rev-vdW-DF2 gives monoclinic Re3S3Se2Te in No. 8 a unit-cell volume (Z = 2) of 358.8 Å³ and a volume per atom of 19.93 Å³. r²SCAN gives orthorhombic Cs6Cu3MnTa2Se4S8 in No. 70 a unit cell volume (Z = 8) of 6109 Å³ and a volume per atom of 31.82 Å³. PBEsol gives trigonal UCu2P2 in No. 164 a conventional cell volume of 80.79 Å³ and a number of formula units Z of 1. r2SCAN+D3(BJ) predicts that triclinic C34H54Te2 in No. 2 (remark: doubtful: the cell isn't fully relaxed) has a cell volume V (90 atoms) of 763.9 Å³. r2SCAN+U gives AlMo2(BO3)3 in P321 a cell volume V (30 atoms) of 282.6 Å³. r2SCAN-L gives trigonal NiPtPb2 in No. 164 a cell volume V (4 atoms) of 84.12 Å³ and a volume per atom of 21.03 Å³. SevenNet-0 (machine-learned potential) predicts that trigonal LaCu2InO4 in No. 164 has a volume of the unit cell of 131.7 Å³ and a number of atoms in the cell of 8. r2SCAN+rVV10 predicts that ZnAl2Se4 in Fd-3m has a unit-cell volume of 1176 Å³, a number of atoms in the cell of 56 and a volume per atom of 21.00 Å³. HSE06 gives tetragonal PbSnSe2 in No. 123 a unit-cell volume (Z = 1) of 113.4 Å³. PBEsol predicts that monoclinic HfNi3Si4 in No. 6 has a volume of the unit cell (8 atoms) of 107.8 Å³ and a volume per atom of 13.48 Å³. PBEsol predicts that Cu2Mg7S8 in P-3m1 has a unit cell volume of 286.1 Å³, a number of atoms in the cell of 17 and a volume per atom of 16.83 Å³. MS0 gives rhombohedral B2NAs in No. 160 a cell volume V (hexagonal axes, 24 atoms) of 234.4 Å³ and a volume per atom of 9.768 Å³. r²SCAN gives monoclinic Mg2Ge4Te3Se3 in No. 8 a volume of the unit cell of 605.0 Å³ and a number of formula units Z of 2. PBE+U predicts that MgFeAs2O7 in C2 has a unit cell volume (22 atoms) of 274.8 Å³. PBEsol gives Hf2MoAg in P4/mmm a cell volume (4 atoms) of 73.71 Å³. r2SCAN+U+rVV10 gives monoclinic Na2Ag2NiCl6 in No. 12 a cell volume V (22 atoms) of 468.8 Å³.